orthorhombic TmFe4Ge2 in Pnnm, No. 58 by DFT (r2SCAN) → ΔE$_{hull}$ 31 meV atom⁻¹, density of states at the Fermi level 0.44 per eV per atom, unrenormalised electronic heat capacity coefficient 7.28 mJ/(mol K²), crystal density 8.64 g/cm³, net magnetic moment excluding 4f moments 9.67 μB per formula unit
monoclinic Sr2ZnNbO6 in P2_1/c, No. 14 by DFT (r2SCAN) → ΔE$_{hull}$ 69 meV atom⁻¹, E$_{coh}$ 5.51 eV/atom, density of states at the Fermi level 0.29 per eV per atom, unrenormalised electronic heat capacity coefficient 6.9 mJ/(mol K²), crystal density 5.67 g/cm³
barium tantalum sulfide Ba$_2$TaS$_4$ in I4/mmm, no. 139 by r²SCAN+rVV10 → ΔE$_{hull}$ 29 meV atom⁻¹, E$_{coh}$ 5.53 eV/atom, density of states at the Fermi level 0.28 per eV per atom, unrenormalised electronic heat capacity coefficient 4.55 mJ/(mol K²), crystal density 5.39 g/cm³, ΔH$_f$ (incl. SOC) -1.943 eV/atom
VPd12 in Im-3 by DFT (r2SCAN) → ΔE$_{hull}$ 77 meV atom⁻¹, E$_{coh}$ 4.19 eV/atom, density of states at the Fermi level 1.18 per eV per atom, unrenormalised electronic heat capacity coefficient 36.1 mJ/(mol K²), crystal density 11.16 g/cm³
TaNi7 in P-6m2 by DFT (r2SCAN) → ΔE$_{hull}$ 80 meV atom⁻¹, E$_{coh}$ 5.16 eV/atom, density of states at the Fermi level 0.96 per eV per atom, unrenormalised electronic heat capacity coefficient 18.16 mJ/(mol K²), crystal density 10.91 g/cm³, ΔH$_f$ (incl. SOC) -0.094 eV/atom
intermetallic ZrPd$_3$Au$_3$ in P6$_3$/m, no. 176 by DFT (r2SCAN) → ΔE$_{hull}$ 75 meV atom⁻¹, E$_{coh}$ 4.47 eV/atom, density of states at the Fermi level 0.39 per eV per atom, unrenormalised electronic heat capacity coefficient 6.37 mJ/(mol K²), crystal density 14.13 g/cm³, ΔH$_f$ (incl. SOC) -0.447 eV/atom
intermetallic La$_4$Cu in I4/m, no. 87 by DFT (r2SCAN) → ΔE$_{hull}$ 5 meV atom⁻¹, E$_{coh}$ 3.99 eV/atom, density of states at the Fermi level 1.00 per eV per atom, unrenormalised electronic heat capacity coefficient 11.80 mJ/(mol K²), crystal density 6.29 g/cm³
intermetallic YTi$_2$Pt$_2$In$_3$ in Amm2, no. 38 by DFT (r2SCAN) → ΔE$_{hull}$ 86 meV atom⁻¹, E$_{coh}$ 4.70 eV/atom, density of states at the Fermi level 0.39 per eV per atom, unrenormalised electronic heat capacity coefficient 7.36 mJ/(mol K²), crystal density 9.63 g/cm³, ΔH$_f$ (incl. SOC) -0.692 eV/atom
HfNiGa2 in I4mm by DFT (r2SCAN) → ΔE$_{hull}$ 0.0 meV atom⁻¹, E$_{coh}$ 4.75 eV/atom, density of states at the Fermi level 0.34 per eV per atom, unrenormalised electronic heat capacity coefficient 3.16 mJ/(mol K²), crystal density 10.45 g/cm³, ΔH$_f$ (incl. SOC) -0.575 eV/atom
intermetallic CoNi$_3$ in P4/mmm, no. 123 by DFT (r2SCAN) → ΔE$_{hull}$ 11 meV atom⁻¹, E$_{coh}$ 4.67 eV/atom, density of states at the Fermi level 1.14 per eV per atom, unrenormalised electronic heat capacity coefficient 10.80 mJ/(mol K²), crystal density 9.25 g/cm³
Sc4SiC2Sb in P-6m2 by DFT (r2SCAN) → ΔE$_{hull}$ 61 meV atom⁻¹, E$_{coh}$ 5.57 eV/atom, density of states at the Fermi level 0.27 per eV per atom, unrenormalised electronic heat capacity coefficient 5.12 mJ/(mol K²), crystal density 4.27 g/cm³, ΔH$_f$ (incl. SOC) -0.754 eV/atom
lanthanum manganese rhodium germanide La$_2$MnRh$_4$Ge$_3$ in P$\bar{4}$m2, no. 115 by DFT (r2SCAN) → ΔE$_{hull}$ 0.0 meV atom⁻¹, E$_{coh}$ 5.34 eV/atom, density of states at the Fermi level 0.57 per eV per atom, unrenormalised electronic heat capacity coefficient 13.4 mJ/(mol K²), crystal density 8.60 g/cm³
yttrium cobalt germanide Y$_3$CoGe$_2$ in Pnma, no. 62 by DFT (r2SCAN) → ΔE$_{hull}$ 49 meV atom⁻¹, E$_{coh}$ 4.91 eV/atom, density of states at the Fermi level 0.45 per eV per atom, unrenormalised electronic heat capacity coefficient 6.36 mJ/(mol K²), crystal density 5.85 g/cm³
barium copper aluminum silicide BaCuAlSi$_2$ in I$\bar{4}$m2, no. 119 by DFT (r2SCAN) → ΔE$_{hull}$ 55 meV atom⁻¹, E$_{coh}$ 4.09 eV/atom, density of states at the Fermi level 0.19 per eV per atom, unrenormalised electronic heat capacity coefficient 2.20 mJ/(mol K²), crystal density 4.75 g/cm³
intermetallic BaMg$_2$Zn$_2$ in C2/m, no. 12 by DFT (r2SCAN) → ΔE$_{hull}$ 31 meV atom⁻¹, E$_{coh}$ 1.82 eV/atom, density of states at the Fermi level 0.68 per eV per atom, unrenormalised electronic heat capacity coefficient 8.05 mJ/(mol K²), crystal density 3.85 g/cm³
intermetallic Y$_5$IrPd$_4$ in P4/mmm, no. 123 by DFT (r2SCAN) → ΔE$_{hull}$ 30 meV atom⁻¹, E$_{coh}$ 5.30 eV/atom, density of states at the Fermi level 0.55 per eV per atom, unrenormalised electronic heat capacity coefficient 13.0 mJ/(mol K²), crystal density 8.35 g/cm³, ΔH$_f$ (incl. SOC) -0.884 eV/atom